DFT results

LaAuGe in P63mc
functional: r2SCAN
ħω_ph at 50% of cumulative ρ(77 K): 11 meV